formula; space group; method; ΔE_coh (AFQMC − DFT) [eV per atom]
K2NaSb; No. 63; AFQMC on cohesion (against r2SCAN+rVV10); -0.07